Within r²SCAN, an interstitial H atom ($\mathrm{H_{i}}$) in cubic Sm$_6$Ni$_{16}$Si$_7$ in Fm$\bar{3}$m (remark: 4f moments left out) is found to have a H–host binding energy for a single guest atom of 1.36 eV, an effective volume of one added hydrogen atom of 0.3 Å^3 and a net cell magnetic moment change ΔM for one added H atom of -6.87 μ_B.